DFT results

compound, space group, theory, result
monoclinic Mg4Cd3Hg3S2Se8, Pm, PET-MAD-S 1.6 (machine-learned potential), unit cell volume 546.6 Å³; number of atoms in the cell 20
LiMn2SnSe4, I-42m, PBE, volume of the conventional unit cell (Z = 2) 419.5 Å³
tetragonal RhPtTi2, P4/mmm, PBEsol, volume of the conventional unit cell (4 atoms) 59.70 Å³; volume per atom 14.93 Å³
rhombohedral In4Al4NAs7, R3m, r2SCAN, volume of the unit cell (hexagonal axes) 1144 Å³; number of atoms in the cell 48
monoclinic LaBi2Sb, C2/m, LDA, unit cell volume (Z = 2) 232.4 Å³
rhombohedral ZnCN2, R-3m, PBEsol, "unit cell volume (hexagonal axes, Z = 3) 125.7 Å³; volume per atom 10.48 Å³"
orthorhombic Mn2B, -, r2SCAN, unit cell volume (48 atoms) 439.7 Å³
SrZnO2, P3121, vdW-DF3-opt2, cell volume 182.9 Å³; number of formula units Z 3
In2GeSiO7, Cm, PBEsol, cell volume (22 atoms) 274.5 Å³
monoclinic InTi2O5, C2/m, revTPSS, volume of the unit cell 404.2 Å³; number of formula units Z 4
Ba2YPaO6, R-3, r2SCAN+rVV10, cell volume V (hexagonal axes) 497.1 Å³; number of atoms in the cell 30
tetragonal Sn2TeS, P4/mmm, rev-vdW-DF2, unit cell volume (4 atoms) 120.1 Å³